Computed values

crystal, symmetry, case, method, theoretical bandgap [eV], experiment
rhombohedral NaMg₄BN₄, "R3̄m, no. 166", -, DFT (r2SCAN), 1.36, -
tetragonal BaSnF₄, "P4/nmm, no. 129", -, hybrid DFT (HSE06), 4.80, -
BaTiO3, P4bm, -, DFT (r2SCAN), 2.44, BaTiO3 (P4mm): band gap 3.3 eV (n-type)
KTlTeI6, P42/mmc, at 3 GPa, HSE06@PBE, 1.03, -
tetragonal ordered Sc₀.₅Al₀.₅N, "P4/nmm, no. 129", biaxially strained by +2.4% in the (001) plane, HSE03, 1.06, -
orthorhombic LiAu₃S₂, "Cccm, no. 66", -, r2SCAN+rVV10, 1.57, -
rhombohedral HfNbC₂, "R3̄m, no. 166", -, DFT-PBE, 0.00, -
hexagonal Ba₃PdS₅, "P6₃/mcm, no. 193", -, hybrid DFT (HSE06), 0.00, -
orthorhombic CaBiO₂Cl, "Cmcm, no. 63", -, hybrid DFT (HSE06), 4.55, -
trigonal BaGaGeH, "P3m1, no. 156", keeping the SrGaGeH lattice, PW91, 0.51, -
hexagonal Rb₃Re₃AuAs₃, "P6₃/m, no. 176", -, hybrid DFT (HSE06), 0.00, -
CaAg2Te2, P-3m1, -, hybrid DFT (HSE06), 1.83, -